Q: What does PBE give for NC–Si(O)–O–Si–H dimers?
A: The strain and crowding energy is 0.99 eV per dimer and the ionisation energy is 7.10 eV.

Task: estimate the PBE result for Cl–Si–Si–Cl dimers at +1.5% strain.
Answer: strain and crowding energy 0.11 eV per dimer and ionisation energy 5.61 eV

Task: estimate the PBE result for the HO–Si–Si(O)–NH2 surface dimer.
Answer: strain and crowding energy 0.80 eV per dimer

Task: estimate the PBE result for H3CO–Si–Si(NH)–H dimers at +1.5% strain.
Answer: strain and crowding energy 1.19 eV per dimer and ionisation energy 3.77 eV

Task: estimate the PBE result for the H2P-Si-S-Si(O)(O)-OCH3 dimer structure.
Answer: strain and crowding energy 1.79 eV per dimer and ionisation energy 4.09 eV